Computed values

* CuCdGaS3 [Cm]: r2SCAN conventional cell volume (Z = 2) 247.9 Å³, volume per atom 20.66 Å³
* germanium(IV) nitride [I-43d]: PET-OMat-S+D3(BJ) (machine-learned potential) conventional cell volume 319.9 Å³, number of formula units Z 4, volume per atom 11.43 Å³
* CsInI2 [C2/c]: PET-OMat-S (machine-learned potential) conventional cell volume (16 atoms) 875.1 Å³, volume per atom 54.69 Å³
* NiCoSi [P4/nmm]: PBEsol conventional cell volume 66.93 Å³, number of formula units Z 2
* LiTiPdTl [F-43m]: PBEsol conventional cell volume (16 atoms) 254.5 Å³
* Ag2TaNbO6 [R3]: PBE conventional cell volume (hexagonal axes, 30 atoms) 375.6 Å³
* CuAu-ordered InGaSb2: HSEsol conventional cell volume (4 atoms) 123.7 Å³
* Ti2AlC MAX phase [P63/mmc]: PBEsol conventional cell volume (Z = 2) 108.9 Å³